First-principles data

When Zr6Zn5Sn (Immm, no. 71) is calculated with DFT (r2SCAN), the lightness (L*) is 75, the a* coordinate in CIELAB color space is 2, the CIE b* is 0.00 and the C* is 2. When LiNi3Ge (Cmcm, no. 63) is calculated with DFT (r2SCAN), the lightness (L*) is 81, the a* coordinate in CIELAB color space is -1, the CIE b* is 7 and the C* is 7.